Simulation summary

| crystal | space group | case | theory | result |
|---|---|---|---|---|
| Ta4Rh2N | Fd-3m | - | r2SCAN | N(EF) including spin-orbit coupling 0.84 per eV per atom; E_coh (SOC) 7.21 eV atom⁻¹ |
| Cu2Al2SeS3 | C2 | holes | r²SCAN + spin-orbit coupling | thermoelectric power at 900 K and a carrier density of 1e+18 cm⁻³ 784 uV/K; thermoelectric power at 900 K and a carrier density of 1e+19 cm⁻³ 586 uV/K; thermoelectric power at 900 K and a carrier density of 1e+20 cm⁻³ 391 uV/K; thermoelectric power at 900 K and a carrier density of 1e+21 cm⁻³ 214 uV/K |
| YBe3P3 | R-3 | - | r2SCAN | shortest Be–P bond length 2.21 angstrom; shortest Y–P bond length 2.79 angstrom |
| Sr2Pd3CdBi4 | P-4m2 | - | optB86b-vdW | calculated band-gap energy 0.00 eV |